Task: estimate the DFT-PBEsol result for MgCuPCl (Pmm2).
Answer: unit-cell volume 84.41 Å³, number of formula units Z 1 and volume per atom 21.10 Å³

Q: What does DFT (r2SCAN) give for B$_{4}$V$_{3}$ (Immm)?
A: The cell volume is 118.2 Å³, the number of formula units Z is 2 and the volume per atom is 8.440 Å³.

Q: What does DFT-PBEsol give for TlHClBr (Cm)?
A: The cell volume is 276.8 Å³, the number of atoms in the cell is 8 and the volume per atom is 34.59 Å³.

Q: What does rev-vdW-DF2 give for GaITe (Pmn2$_{1}$)?
A: The volume of the conventional unit cell is 210.2 Å³, the number of formula units Z is 2 and the volume per atom is 35.03 Å³.

Q: What does MACE-MPA-0+D3(BJ) (machine-learned potential) give for Al$_{3}$AsInSb$_{3}$ (R3m)?
A: The cell volume (hexagonal axes, 24 atoms) is 684.4 Å³.

Task: estimate the HSE12s result for HfMgPt$_{2}$Sr (I$\bar{4}$m2).
Answer: cell volume 226.0 Å³ and number of atoms in the cell 10

Task: estimate the DFT (r2SCAN) result for δ-NTi.
Answer: conventional cell volume 75.82 Å³ and number of atoms in the cell 8

Task: estimate the DFT (r2SCAN) result for Ca$_{2}$FeNb$_{3}$Nd$_{2}$O$_{14}$ (P2/c).
Answer: cell volume (Z = 2) 567.2 Å³

Task: estimate the GAM result for Ge$_{4}$MoV (C2/m).
Answer: cell volume V (12 atoms) 172.3 Å³ and volume per atom 14.36 Å³

Task: estimate the WC result for Cs2KRbAu2P2 (Pm).
Answer: unit-cell volume 247.9 Å³ and number of atoms in the cell 8

Q: What does DFT (r2SCAN) give for In2Ga2AlP4Sb (Pm)?
A: The unit-cell volume is 480.5 Å³ and the number of formula units Z is 2.

Task: estimate the DFT-PBEsol result for In3P2As (Cm).
Answer: volume of the conventional unit cell (24 atoms) 631.5 Å³

Task: estimate the DFT-PBEsol result for Al$_{2}$LuO$_{6}$Sc (P$\bar{3}$m1).
Answer: unit cell volume (10 atoms) 107.1 Å³

Task: estimate the DFT (LDA) result for D03 Fe$_{3}$Si.
Answer: cell volume 163.7 Å³ and number of atoms in the cell 16

Task: estimate the DFT-PBEsol result for AgLuO$_{2}$ (P6$_{3}$/mmc).
Answer: unit cell volume 122.8 Å³ and number of formula units Z 2

Task: estimate the DFT (r2SCAN) result for PbSnTa$_{2}$Ti$_{4}$ (C2).
Answer: cell volume V (Z = 4) 588.0 Å³